Simulation summary

formula, space group, theory, remark, heat of formation [eV atom⁻¹], experimental value
tetragonal WNi₂MgN₄, "I4/mmm, tetragonal", r2SCAN, -, -0.27, -
monoclinic KH₂PO₂ (potassium hypophosphite), "C2/c, monoclinic", PBE, -, -1.33, -
tetragonal Ni₂LiB₂, "I4₁/amd, tetragonal", r2SCAN, -, -0.15, -
tetragonal TiNa₂Cs₂Se₄, "P4₂/mcm, tetragonal", r2SCAN+rVV10, -, -1.42, -
HgAl2PoTe3, Cm, r2SCAN+rVV10, -, -0.36, -
orthorhombic Al₄NiLa, "Cmcm, orthorhombic", r2SCAN, -, -0.55, -
hexagonal V₆BaO₁₁, "P6₃/mmc, hexagonal", r2SCAN, -, -2.80, -
rhombohedral BiRbS₂, "R3̄m, rhombohedral", r2SCAN+D4, doubtful: it includes the strain energy of another functional's geometry, -0.96, -
tetragonal ordered Ba₀.₅Sr₀.₅SnP, "P4mm, tetragonal", r2SCAN, -, -0.85, -
orthorhombic Hg₃Cs₂Te₂Se₂, "Iba2, orthorhombic", PBE, -, -0.58, -
K2Mg2TeO6, C2/m, r2SCAN, -, -2.10, -
Ru2CrGe, Fm-3m, r2SCAN, -, -0.30, -
tetragonal ordered Sc₀.₂₅In₀.₂₅Al₀.₅N, "P4mm, tetragonal", MS2, -, -0.98, -
orthorhombic AlRbCl₄, "Fddd, orthorhombic", r2SCAN+rVV10, -, -2.08, -
orthorhombic WIBr₂, "Cmcm, orthorhombic", r2SCAN+U, -, -0.50, -
tetragonal Ba₂Rb₅O, "I4̄m2, tetragonal", r2SCAN+rVV10, -, -0.65, -
GaIn2P2As, Cm, MACE-MPA-0 (machine-learned potential), -, -0.27, -
tetragonal scheelite erbium niobate, -, r2SCAN, -, -3.49, -
tetragonal USrON₂, "P4/mmm, tetragonal", r2SCAN, -, -2.08, -
cubic AgRhLi₂, "Fm3̄m, cubic", r2SCAN, -, -0.05, -
tetragonal ordered AlP₀.₂₅As₀.₇₅, "I4̄2m, tetragonal", PBEsol, -, -0.47, -
hexagonal GdCl₃ (gadolinium chloride), "P6₃/mmc, hexagonal", r2SCAN, -, -2.37, "GdCl3 (P63/m): formation enthalpy -239.6 kcal/mol (298 K, critical evaluation of experiments)"
cubic Sn₁₂Rh₄Ba, "Im3̄, cubic", r2SCAN, -, -0.30, -
monoclinic ordered W₀.₂₅Mo₀.₇₅S₁.₂₅Se₀.₇₅, "Pm, monoclinic", r2SCAN, doubtful: it includes the strain energy of another functional's geometry, -0.86, -
InGaTe5, I-4, r2SCAN+rVV10, -, -0.29, -
triclinic TaOF₃ (tantalum oxytrifluoride), "P1̄, triclinic", r2SCAN+rVV10, -, -3.39, -
orthorhombic FeLiCl₃, "Amm2, orthorhombic", r2SCAN+U, -, -1.53, -
tetragonal CrO (chromium(II) oxide), "P4₂/m, tetragonal", r2SCAN+U, -, -1.83, -
orthorhombic Ru₅Zn₂Se₁₀S₂, "Pca2₁, orthorhombic", r2SCAN, -, -0.57, -
HfTaSe4, P2/m, optB86b-vdW, -, -1.04, -
orthorhombic AlAsO₄ (aluminum arsenate), "Cmmm, orthorhombic", r2SCAN, -, -2.17, AlAsO4 (P3121): formation enthalpy -1431.1 kJ/mol (298.15 K)
triclinic SiP₂OF₂, "P1̄, triclinic", r2SCAN+rVV10, -, -2.16, -